First-principles data

Formula; Space group; Case; Theory; Remark; Result
AgYTe2; No. 113; Mg(Y), growth conditions giving the lowest defect formation energy; r²SCAN+rVV10 with HSE06 band edges; -; "formation energy in the 0 charge state with the Fermi level at the valence band maximum 0.69 eV; formation energy in the -1 charge state with the Fermi level at the valence band maximum 0.71 eV"
TaBaF7; No. 205; H(i), growth conditions giving the lowest defect formation energy; r²SCAN with HSE06 band edges; -; "formation energy in the +1 charge state with the Fermi level at the valence band maximum -3.75 eV; formation energy in the 0 charge state with the Fermi level at the valence band maximum 3.13 eV; formation energy in the -1 charge state with the Fermi level at the valence band maximum 8.52 eV"
ordered Hg0.5Cd0.5S; No. 31; V(Cd), growth conditions giving the lowest defect formation energy; r²SCAN+rVV10 with HSE06 band edges; -; "formation energy in the +4 charge state with the Fermi level at the valence band maximum 0.72 eV; formation energy in the +2 charge state with the Fermi level at the valence band maximum 0.71 eV; formation energy in the +1 charge state with the Fermi level at the valence band maximum 1.52 eV; formation energy in the 0 charge state with the Fermi level at the valence band maximum 1.77 eV; formation energy in the -2 charge state with the Fermi level at the valence band maximum 3.27 eV"
SrZn2As2O8; No. 14; V(As), Wyckoff site 4e at 0.45, 0.7, 0.06, growth conditions giving the lowest defect formation energy; r²SCAN with HSE06 band edges; -; "formation energy in the +3 charge state with the Fermi level at the valence band maximum 2.30 eV; formation energy in the +2 charge state with the Fermi level at the valence band maximum 2.36 eV; formation energy in the +1 charge state with the Fermi level at the valence band maximum 3.97 eV; formation energy in the 0 charge state with the Fermi level at the valence band maximum 6.25 eV; formation energy in the -1 charge state with the Fermi level at the valence band maximum 9.08 eV; formation energy in the -2 charge state with the Fermi level at the valence band maximum 12.53 eV"
AlGaCu2Se2S2; No. 5; F(Se), growth conditions giving the lowest defect formation energy; r²SCAN with HSE06 band edges; further charges may be stable; "formation energy in the +1 charge state with the Fermi level at the valence band maximum 1.05 eV; formation energy in the 0 charge state with the Fermi level at the valence band maximum 2.24 eV; formation energy in the -1 charge state with the Fermi level at the valence band maximum 3.23 eV"
1T-HfS2; No. 164; S(i), growth conditions giving the lowest defect formation energy; r²SCAN+rVV10 with HSE06 band edges; -; "formation energy in the +1 charge state with the Fermi level at the valence band maximum 1.46 eV; formation energy in the 0 charge state with the Fermi level at the valence band maximum 1.53 eV; formation energy in the -1 charge state with the Fermi level at the valence band maximum 4.07 eV; formation energy in the -2 charge state with the Fermi level at the valence band maximum 5.18 eV"
stibnite Sb2S3; No. 62; Al(Sb), 4c site at fractional coordinates (0.35, 0.25, 0.97), growth optimized for forming this defect; r²SCAN+rVV10 with HSE06 band edges; further charges may be stable; "formation energy in the 0 charge state with the Fermi level at the valence band maximum 0.68 eV; formation energy in the -1 charge state with the Fermi level at the valence band maximum 2.37 eV; formation energy in the -2 charge state with the Fermi level at the valence band maximum 3.69 eV"
GeSi3; P-4m2; Ge vacancy, in the growth that favours it most; r²SCAN with HSE06 band edges; -; "formation energy in the +1 charge state with the Fermi level at the valence band maximum 4.09 eV; formation energy in the 0 charge state with the Fermi level at the valence band maximum 3.78 eV; formation energy in the -1 charge state with the Fermi level at the valence band maximum 4.49 eV; formation energy in the -2 charge state with the Fermi level at the valence band maximum 5.47 eV; formation energy in the -3 charge state with the Fermi level at the valence band maximum 7.18 eV"
Ag2BeSnSe4; I-4; Sn vacancy, in the growth that favours it most; r²SCAN+rVV10 with HSE06 band edges; -; "formation energy in the +2 charge state with the Fermi level at the valence band maximum 1.60 eV; formation energy in the +1 charge state with the Fermi level at the valence band maximum 1.82 eV; formation energy in the 0 charge state with the Fermi level at the valence band maximum 2.28 eV; formation energy in the -1 charge state with the Fermi level at the valence band maximum 3.36 eV; formation energy in the -3 charge state with the Fermi level at the valence band maximum 5.93 eV"
AlGaZnO4; No. 74; Mg(Ga), growth conditions giving the lowest defect formation energy; r²SCAN with HSE06 band edges; further charges may be stable; "formation energy in the 0 charge state with the Fermi level at the valence band maximum 1.61 eV; formation energy in the -1 charge state with the Fermi level at the valence band maximum 2.75 eV"
2H-MoS2; No. 194; Ag(i), growth conditions giving the lowest defect formation energy; r²SCAN+rVV10 with HSE06 band edges; -; "formation energy in the +1 charge state with the Fermi level at the valence band maximum 1.09 eV; formation energy in the 0 charge state with the Fermi level at the valence band maximum 2.47 eV"
ZnRb2H4; No. 62; Rb(i), Δμ from equilibrium with the host's decomposition products; r²SCAN with HSE06 band edges; further charges may be stable; formation energy in the +1 charge state with the Fermi level at the valence band maximum -1.24 eV
RhTe6I3; No. 167; V(I), Δμ from equilibrium with the host's decomposition products; r²SCAN+rVV10 with HSE06 band edges; -; "formation energy in the +1 charge state with the Fermi level at the valence band maximum 0.01 eV; formation energy in the -1 charge state with the Fermi level at the valence band maximum 2.06 eV"
Cu3Tb3Sb4; No. 220; Mg(Tb), growth conditions giving the lowest defect formation energy; r²SCAN with HSE06 band edges; -; "formation energy in the 0 charge state with the Fermi level at the valence band maximum 0.94 eV; formation energy in the -1 charge state with the Fermi level at the valence band maximum 0.96 eV"
YBi(PO4)2; I-4m2; interstitial H, in the growth that favours it most; r²SCAN with HSE06 band edges; -; "formation energy in the +1 charge state with the Fermi level at the valence band maximum -1.46 eV; formation energy in the -1 charge state with the Fermi level at the valence band maximum 6.30 eV"
ScSr3P3; No. 14; Sr(i), growth conditions giving the lowest defect formation energy; r²SCAN+rVV10 with HSE06 band edges; further charges may be stable; "formation energy in the +2 charge state with the Fermi level at the valence band maximum -2.35 eV; formation energy in the +1 charge state with the Fermi level at the valence band maximum -0.62 eV"
Mg2ZnSeS2; Cmc21; Li on Zn's site, in the growth that favours it most; r²SCAN with HSE06 band edges; further charges may be stable; "formation energy in the +1 charge state with the Fermi level at the valence band maximum 1.75 eV; formation energy in the 0 charge state with the Fermi level at the valence band maximum 0.90 eV; formation energy in the -1 charge state with the Fermi level at the valence band maximum 2.03 eV"
K4Er3ScO8; R-3m; K vacancy, site 3a at 0 0 0, in the growth that favours it most; r²SCAN with HSE06 band edges; further charges may be stable; "formation energy in the 0 charge state with the Fermi level at the valence band maximum 1.26 eV; formation energy in the -1 charge state with the Fermi level at the valence band maximum 2.19 eV"
YSeO3F; No. 11; Cl(O), Wyckoff site 2e at 0.08, 0.25, 0.48, growth conditions giving the lowest defect formation energy; r²SCAN with HSE06 band edges; -; "formation energy in the +1 charge state with the Fermi level at the valence band maximum -0.42 eV; formation energy in the 0 charge state with the Fermi level at the valence band maximum 1.82 eV; formation energy in the -1 charge state with the Fermi level at the valence band maximum 5.00 eV"
CaAl2Te4; P4/nbm; Ca on Al's site, site 2d at 0.75 0.25 0.5, in the growth that favours it most; r²SCAN+rVV10 with HSE06 band edges; further charges may be stable; "formation energy in the 0 charge state with the Fermi level at the valence band maximum 1.91 eV; formation energy in the -1 charge state with the Fermi level at the valence band maximum 2.18 eV"
Mg2GaPN4; Pmn21; Al on Mg's site, in the growth that favours it most; r²SCAN with HSE06 band edges; -; formation energy in the +1 charge state with the Fermi level at the valence band maximum -1.85 eV
ReBa2LiN4; No. 11; Li(Ba), Wyckoff site 2e at 0.69, 0.25, 0.42, growth conditions giving the lowest defect formation energy; r²SCAN with HSE06 band edges; further charges may be stable; "formation energy in the 0 charge state with the Fermi level at the valence band maximum 2.73 eV; formation energy in the -1 charge state with the Fermi level at the valence band maximum 3.33 eV"
TaMg2N3; No. 12; Li(Mg), Wyckoff position 2d (0, 0.5, 0.5), growth conditions most favorable for the defect; r²SCAN with HSE06 band edges; -; "formation energy in the 0 charge state with the Fermi level at the valence band maximum 1.84 eV; formation energy in the -1 charge state with the Fermi level at the valence band maximum 1.85 eV"
Zn4B6O13; No. 217; Al(Zn), growth conditions giving the lowest defect formation energy; r²SCAN with HSE06 band edges; -; formation energy in the +1 charge state with the Fermi level at the valence band maximum -3.11 eV
alpha-Zn2BaAs2; -; V(As), 4c site at fractional coordinates (0.35, 0.25, 0.04), growth optimized for forming this defect; r²SCAN with HSE06 band edges; further charges may be stable; "formation energy in the +3 charge state with the Fermi level at the valence band maximum 2.02 eV; formation energy in the +2 charge state with the Fermi level at the valence band maximum 1.67 eV; formation energy in the +1 charge state with the Fermi level at the valence band maximum 1.48 eV; formation energy in the -1 charge state with the Fermi level at the valence band maximum 2.65 eV; formation energy in the -2 charge state with the Fermi level at the valence band maximum 3.27 eV; formation energy in the -3 charge state with the Fermi level at the valence band maximum 4.18 eV"
In3CuP2Te2; No. 115; Sn(In), Wyckoff position 1d (0, 0, 0.5), growth conditions most favorable for the defect; r²SCAN+rVV10 with HSE06 band edges; -; "formation energy in the +1 charge state with the Fermi level at the valence band maximum 0.20 eV; formation energy in the 0 charge state with the Fermi level at the valence band maximum 0.99 eV; formation energy in the -1 charge state with the Fermi level at the valence band maximum 2.44 eV"
α-AlLi5O4; -; Li(Al), growth conditions giving the lowest defect formation energy; r²SCAN with HSE06 band edges; further charges may be stable; "formation energy in the -1 charge state with the Fermi level at the valence band maximum 4.10 eV; formation energy in the -2 charge state with the Fermi level at the valence band maximum 7.51 eV"
Y3CuGeSe7; P63; Cu on Y's site, in the growth that favours it most; r²SCAN with HSE06 band edges; -; "formation energy in the -1 charge state with the Fermi level at the valence band maximum 2.52 eV; formation energy in the -2 charge state with the Fermi level at the valence band maximum 3.63 eV"
ordered Mg0.5Hg0.5Se; No. 115; Hg(i), growth conditions giving the lowest defect formation energy; r²SCAN+rVV10 with HSE06 band edges; further charges may be stable; "formation energy in the +2 charge state with the Fermi level at the valence band maximum -0.64 eV; formation energy in the +1 charge state with the Fermi level at the valence band maximum 0.83 eV; formation energy in the 0 charge state with the Fermi level at the valence band maximum 2.31 eV"
MgAgAs-type SnNiHf; -; N(Sn), growth conditions giving the lowest defect formation energy; r²SCAN with HSE06 band edges; further charges may be stable; "formation energy in the +1 charge state with the Fermi level at the valence band maximum 5.69 eV; formation energy in the 0 charge state with the Fermi level at the valence band maximum 5.73 eV; formation energy in the -1 charge state with the Fermi level at the valence band maximum 5.94 eV; formation energy in the -3 charge state with the Fermi level at the valence band maximum 7.11 eV"
RbZr2P3O12; No. 167; Zr(i), growth conditions giving the lowest defect formation energy; r²SCAN with HSE06 band edges; further charges may be stable; "formation energy in the +4 charge state with the Fermi level at the valence band maximum -9.47 eV; formation energy in the +3 charge state with the Fermi level at the valence band maximum -6.59 eV; formation energy in the +2 charge state with the Fermi level at the valence band maximum -2.39 eV; formation energy in the +1 charge state with the Fermi level at the valence band maximum 1.59 eV; formation energy in the 0 charge state with the Fermi level at the valence band maximum 7.71 eV"
SnAlCuSe4; No. 82; Co(Sn), growth conditions giving the lowest defect formation energy; r²SCAN+rVV10 with HSE06 band edges; -; "formation energy in the +1 charge state with the Fermi level at the valence band maximum 1.20 eV; formation energy in the 0 charge state with the Fermi level at the valence band maximum 1.45 eV; formation energy in the -1 charge state with the Fermi level at the valence band maximum 1.97 eV; formation energy in the -2 charge state with the Fermi level at the valence band maximum 3.18 eV; formation energy in the -3 charge state with the Fermi level at the valence band maximum 5.47 eV"